1. Ag$_3$Sn (space group I4/mmm), (0 0 1) surface, AgSn-terminated, with 2 Ag beneath and, on the other side, terminated by 2 Ag, with AgSn beneath: r2SCAN surface energy γ̄ (mean of top and bottom surfaces) 0.85 J/m^2, mean surface stress (f$_{xx}$ + f$_{yy}$)/2 (tension positive) 0.8 N/m